{"formula": "YIn(BO3)2", "sg": "R-3", "xc": "r2SCAN", "magnetic moment [μB/formula unit]": 0.00}
{"formula": "Dy2MgSi2", "sg": "P4/mbm", "xc": "PBE", "remark": "4f moments left out", "magnetic moment [μB/formula unit]": 0.00}
{"formula": "CoIn2SiO6", "sg": "R3", "xc": "r2SCAN", "remark": "another spin order may be lower", "magnetic moment [μB/formula unit]": 3.0}
{"formula": "L12 Pt3In", "sg": "Pm-3m", "xc": "r2SCAN", "magnetic moment [μB/formula unit]": 0.00}
{"formula": "HfB2O5", "sg": "Pbcn", "xc": "r2SCAN", "magnetic moment [μB/formula unit]": 0.00}
{"formula": "Ba8Sb5I", "sg": "I-4", "xc": "r2SCAN+rVV10", "magnetic moment [μB/formula unit]": 0.00}
{"formula": "austenitic MnNi2Ga", "xc": "PBEsol", "magnetic moment [μB/formula unit]": 3.95}
{"formula": "BaRu2O6", "sg": "Fm-3m", "xc": "r2SCAN", "magnetic moment [μB/formula unit]": 0.00}
{"formula": "Ti3CoRh2", "sg": "P4/mmm", "xc": "LDA (VWN)", "remark": "doubtful", "magnetic moment [μB/formula unit]": 0.00}
{"formula": "Li3Mn2ReO6", "sg": "C2/m", "xc": "r2SCAN+U", "magnetic moment [μB/formula unit]": 0.00}
{"formula": "ThPtP", "sg": "P-6m2", "xc": "r2SCAN", "magnetic moment [μB/formula unit]": 0.00}
{"formula": "TiNbO4", "sg": "I-4m2", "xc": "LDA", "magnetic moment [μB/formula unit]": 0.39}
{"formula": "MnFePd3Pt3", "sg": "Amm2", "xc": "r2SCAN", "remark": "another spin order may be lower", "magnetic moment [μB/formula unit]": 9.34}
{"formula": "YCo2CP", "sg": "Cmcm", "xc": "r2SCAN", "magnetic moment [μB/formula unit]": 0.00}
{"formula": "Fe8Ni", "sg": "I4/mmm", "xc": "r2SCAN", "magnetic moment [μB/formula unit]": 22.30}
{"formula": "Lu3Co11B4", "sg": "P6/mmm", "xc": "r2SCAN", "remark": "the magnetic order is undecided", "magnetic moment [μB/formula unit]": 10.56}
{"formula": "VW3S3Se5", "sg": "P3m1", "xc": "rev-vdW-DF2", "remark": "another spin order may be lower", "magnetic moment [μB/formula unit]": 0.66}
{"formula": "Sr2Co2O5", "sg": "Ima2", "xc": "r2SCAN+D4", "remark": "in its own antiferromagnetic order", "magnetic moment [μB/formula unit]": 0.00}
{"formula": "Y2CuB4O10", "sg": "P2_1/c", "xc": "r2SCAN+U", "magnetic moment [μB/formula unit]": 1.00}
{"formula": "SrCd3O4", "sg": "Pm-3m", "xc": "r2SCAN+rVV10", "magnetic moment [μB/formula unit]": 0.00}
{"formula": "Ag2FeSnS4", "sg": "Fmm2", "xc": "rev-vdW-DF2", "magnetic moment [μB/formula unit]": 0.00}
{"formula": "Co2MnF6", "sg": "Immm", "xc": "r2SCAN+rVV10", "magnetic moment [μB/formula unit]": 0.00}
{"formula": "Mn2Co2SiGe", "sg": "Pmn2_1", "xc": "PBEsol", "remark": "another spin order may be lower", "magnetic moment [μB/formula unit]": 6.88}
{"formula": "Ba3CdHf4O12", "sg": "Amm2", "xc": "HSE06", "magnetic moment [μB/formula unit]": 0.00}
{"formula": "Ba2BiNiO6", "sg": "Fm-3m", "xc": "r2SCAN+U", "magnetic moment [μB/formula unit]": 1.0}
{"formula": "FeNi2Pt4", "sg": "Immm", "xc": "r2SCAN", "remark": "another spin order may be lower", "magnetic moment [μB/formula unit]": 6.31}
{"formula": "TaNb2S6", "sg": "P-31m", "xc": "PBE", "magnetic moment [μB/formula unit]": 0.00}
{"formula": "RbIn2CrF10", "sg": "Pmma", "xc": "r2SCAN", "magnetic moment [μB/formula unit]": 0.00}
{"formula": "Pd2CuSn", "sg": "P4/mmm", "xc": "r2SCAN", "magnetic moment [μB/formula unit]": 0.00}
{"formula": "Fr2RbZnF6", "sg": "Fm-3m", "xc": "r2SCAN", "magnetic moment [μB/formula unit]": 1.0}
{"formula": "BaFeN3", "sg": "Cmcm", "xc": "PBEsol", "remark": "the magnetic order is undecided", "magnetic moment [μB/formula unit]": 0.00}
{"formula": "Rh2CoBi", "sg": "I4/mmm", "xc": "HSE06", "remark": "doubtful: it relaxed to a cell whose proportions differ from the given one's by over 8%; another spin order may be lower", "magnetic moment [μB/formula unit]": 2.67}